Simulation summary

- Ta2B2C (space group R-3m): DFT (r2SCAN) volume of the unit cell (hexagonal axes) 148.5 Å³, number of formula units Z 3
- Nb2Co5Rh (space group I4/mmm): DFT (r2SCAN) unit cell volume (16 atoms) 195.4 Å³
- AgCrTe2 (space group R3m): PET-OMat-S (machine-learned potential) cell volume V (hexagonal axes) 317.3 Å³, number of formula units Z 3, volume per atom 26.44 Å³
- LaGdO2Se (space group P3m1): MACE-MPA-0 (machine-learned potential) conventional cell volume 98.03 Å³, number of formula units Z 1, volume per atom 19.61 Å³
- VRh (space group Pmma): DFT (r2SCAN) unit cell volume 160.7 Å³, number of atoms in the cell 12
- Ba2CuO2Cl (space group R-3m): DFT (r2SCAN) conventional cell volume (hexagonal axes, Z = 3) 450.7 Å³, volume per atom 25.04 Å³
- PtSn2Nb2S10 (space group Cm): PBE+D3(BJ) unit cell volume 629.6 Å³, number of atoms in the cell 30
- Sr2CoCuN (space group P4/mmm): DFT (r2SCAN) volume of the conventional unit cell (Z = 1) 102.0 Å³
- FeAuBr5 (space group C2/c): r²SCAN+U+rVV10 conventional cell volume (Z = 4) 868.8 Å³
- CsPtUSe3 (space group Cmcm): r²SCAN+rVV10 cell volume V (24 atoms) 676.6 Å³
- tetragonal scheelite BiVO4 (space group I41/a): PBE+U cell volume V 321.6 Å³, number of formula units Z 4
- La4Ru4AlGa (space group C2): DFT-PBEsol volume of the conventional unit cell (20 atoms) 424.0 Å³
- FrRbTiCl6 (space group F-43m): hybrid DFT (HSE06) unit cell volume 1143 Å³, number of atoms in the cell 36
- LaAg4In8 (space group I4/mmm): DFT (r2SCAN) unit-cell volume (26 atoms) 591.8 Å³, volume per atom 22.76 Å³
- Na2CrMoS4 (space group P3m1): r²SCANh unit cell volume (8 atoms) 147.1 Å³, volume per atom 18.39 Å³
- In5GaSb5As (space group P3m1): LAK volume of the conventional unit cell 422.1 Å³, number of atoms in the cell 12
- silver aluminate (space group I-42d): DFT-PBE conventional cell volume 209.4 Å³, number of formula units Z 4
- Si2CN4 (space group Aea2): GFN1-xTB (tight binding) cell volume (28 atoms) 400.9 Å³
- LaZrIr (space group Cmcm): DFT (r2SCAN) volume of the unit cell 293.2 Å³, number of formula units Z 4, volume per atom 24.43 Å³
- LuCuNO (space group P4/mmm): hybrid DFT (HSE06) unit cell volume (Z = 1) 47.14 Å³, volume per atom 11.79 Å³
- CaRuZn (space group Imma): hybrid DFT (HSE06) conventional cell volume 218.6 Å³, number of atoms in the cell 12
- Al2InGaN4 (space group I-4): DFT-PBEsol conventional cell volume (16 atoms) 188.6 Å³
- In3GaSb4 (space group P4/mmm): DFT-PBEsol cell volume (8 atoms) 212.0 Å³
- tin(II) bromide (space group C2/m): BEEF-vdW unit-cell volume 638.0 Å³, number of atoms in the cell 18
- CrFeCo3Cu3 (space group P-4m2): MACE-MPA-0 (machine-learned potential) volume of the conventional unit cell 92.93 Å³, number of atoms in the cell 8
- TiCu2Sb (space group P4/mmm): hybrid DFT (HSE06) volume of the conventional unit cell (4 atoms) 61.88 Å³, volume per atom 15.47 Å³
- gallium nitride: DFT-PBE unit cell volume 47.63 Å³, number of atoms in the cell 4, volume per atom 11.91 Å³
- CdMg2S2Se (space group R3m): DFT (r2SCAN) unit-cell volume (hexagonal axes) 444.5 Å³, number of formula units Z 3
- Au2CuAl (space group Fm-3m): DFT (r2SCAN) volume of the conventional unit cell 241.8 Å³, number of atoms in the cell 16
- NaUO2(BO3) (space group Pbcm): DFT (r2SCAN) unit cell volume (Z = 4) 425.6 Å³
- Li6Sr2Al (space group C2/m): r²SCAN+rVV10 unit-cell volume 469.6 Å³, number of formula units Z 2
- Ga3Se2S (space group P3m1): PET-OMAD-S+D3(BJ) (machine-learned potential) volume of the conventional unit cell (Z = 2) 263.2 Å³